Calculated properties

When SrAg5 (P6/mmm) is calculated with PET-OMat-S (machine-learned potential), the lowest zone-center optical phonon frequency (negative if imaginary) is 44.90 1/cm.
When CaNi2LiZn2 (P-3m1) is calculated with DFT (r2SCAN), the lowest zone-center optical phonon frequency (negative if imaginary) is 65.55 1/cm.
When 2H-Ge (under uniaxial strain of -2% in the [1-100] direction) is calculated with DFT (r2SCAN), the lowest zone-center optical phonon frequency (negative if imaginary) is 57.36 1/cm.
We ran DFT-PBEsol on In4Ga2As3Sb3 (P3m1) (+1% uniaxial strain along [1-100]) and found that its lowest zone-center optical phonon frequency (negative if imaginary) is 23.75 1/cm.
When TiTa2Al4 (I4/mmm) is calculated with DFT-PBEsol, the lowest zone-center optical phonon frequency (negative if imaginary) is 115.6 1/cm.
We ran DFT-PBEsol on SrPbN2 (I-42d) and found that its lowest zone-center optical phonon frequency (negative if imaginary) is 99.16 1/cm.
When Al5P3Sb2 (R3m) (-4.5% biaxial strain in the (10-10) plane) is calculated with DFT (r2SCAN), the lowest zone-center optical phonon frequency (negative if imaginary) is 36.04 1/cm.
When BeS (P-3m1) ((0001)-plane biaxial strain: -2%) is calculated with PBEsol+D3(BJ), the lowest zone-center optical phonon frequency (negative if imaginary) is 170.0 1/cm.
When PbSnSSe (P2/m) (biaxially strained by +1.6% in the (010) plane, cell otherwise fixed) is calculated with DFT (r2SCAN), the lowest zone-center optical phonon frequency (negative if imaginary) is -102.3 1/cm.
When AgF (P6_3/mmc) ((0001)-plane biaxial strain: +1.2%) is calculated with DFT (r2SCAN), the lowest zone-center optical phonon frequency (negative if imaginary) is 64.45 1/cm.
We ran DFT (r2SCAN) on AuAg2 (C2/m) (-0.75% biaxial strain in the (001) plane) and found that its lowest zone-center optical phonon frequency (negative if imaginary) is 47.13 1/cm.
When SnPb3C2Ge2 (Pmm2) ((001)-plane biaxial strain: +0.8%) is calculated with DFT (r2SCAN), the lowest zone-center optical phonon frequency (negative if imaginary) is 31.67 1/cm.
When Sc2H2ClBr3 (P3m1) is calculated with DFT (LDA), the lowest zone-center optical phonon frequency (negative if imaginary) is 27.20 1/cm.
When Ta3NbCo4Ge4 (P-43m) (under uniaxial strain of +1% in the [110] direction) is calculated with DFT (r2SCAN), the lowest zone-center optical phonon frequency (negative if imaginary) is 119.4 1/cm.
When ordered AlP0.25As0.75 (P-4m2) is calculated with PET-OMat-S (machine-learned potential), the lowest zone-center optical phonon frequency (negative if imaginary) is 82.49 1/cm, the average lattice thermal conductivity at 300 K is 45.88 W/m-K, the lattice thermal conductivity κ⊥ (normal to c) at 300 K is 50.18 W/m-K, the lattice contribution to the c-axis thermal conductivity at 300 K is 37.28 W/m-K and the average lattice thermal conductivity of the isotopically pure crystal at 300 K is 45.88 W/m-K.
We ran SevenNet-l3i5 (machine-learned potential) on Ti4CuAl3 (P3m1) and found that its lowest zone-center optical phonon frequency (negative if imaginary) is 43.05 1/cm.
When hcp Ar is calculated with PBEsol+D3(BJ), the lowest zone-center optical phonon frequency (negative if imaginary) is 30.53 1/cm.
We ran hybrid DFT (HSE06) on TiCuGa2 (P4/mmm) and found that its lowest zone-center optical phonon frequency (negative if imaginary) is 128.8 1/cm.
When NiSi (P4/nmm) is calculated with SevenNet-l3i5 (machine-learned potential), the lowest zone-center optical phonon frequency (negative if imaginary) is 169.5 1/cm.
We ran MACE-MPA-0 (machine-learned potential) on TaNi6In (P4/mmm) and found that its lowest zone-center optical phonon frequency (negative if imaginary) is 103.8 1/cm.
When BeZn4S5 (I-4m2) ((001)-plane biaxial strain: +2.4%) is calculated with DFT-PBEsol, the lowest zone-center optical phonon frequency (negative if imaginary) is 72.69 1/cm, the one-third of the trace of the high-frequency dielectric tensor is 5.959, the direction-averaged n(0) is 2.441 and the ne − no is -0.031.
We ran DFT (r2SCAN) on SrPb2Bi (P4/mmm) and found that its lowest zone-center optical phonon frequency (negative if imaginary) is 10.17 1/cm.
We ran DFT (r2SCAN) on Cu2Co2PtNi (P4/mmm) (-1% biaxial strain in the (001) plane) and found that its lowest zone-center optical phonon frequency (negative if imaginary) is 78.56 1/cm.
We ran DFT-PBEsol on MgTaAu2 (Pmmm) and found that its lowest zone-center optical phonon frequency (negative if imaginary) is 76.24 1/cm, its total EPC strength λ is 0.543 and its electronic MFP λe (T = 300 K) is 7.392 nm.
When CaRhN (P4/mmm) is calculated with rev-vdW-DF2, the lowest zone-center optical phonon frequency (negative if imaginary) is 160.9 1/cm.
We ran DFT-PBEsol on ZrNbSi2Sb2 (P4mm) and found that its lowest zone-center optical phonon frequency (negative if imaginary) is 114.8 1/cm.
When Ti2AgAl3 (Cmmm) ((010)-plane biaxial strain: +0.75%) is calculated with DFT-PBEsol, the lowest zone-center optical phonon frequency (negative if imaginary) is 115.0 1/cm.
When Rb4Na2PAs (P-6m2) (fixed K4Na2PAs cell) is calculated with PET-MAD-S 1.6 (machine-learned potential), the lowest zone-center optical phonon frequency (negative if imaginary) is 56.00 1/cm.
When Ti3W2V (P4/mmm) is calculated with DFT-PBEsol (remark: not the ground state; doubtful), the lowest zone-center optical phonon frequency (negative if imaginary) is 60.92 1/cm.
We ran DFT (r2SCAN) on CuBiSe2 (R3m) and found that its lowest zone-center optical phonon frequency (negative if imaginary) is 40.15 1/cm.
When KCo2As2 (I4/mmm) is calculated with PET-OMat-S (machine-learned potential), the lowest zone-center optical phonon frequency (negative if imaginary) is 101.4 1/cm.
When RbK2LaBr6 (R3) is calculated with MACE-MPA-0 (machine-learned potential), the lowest zone-center optical phonon frequency (negative if imaginary) is 35.13 1/cm.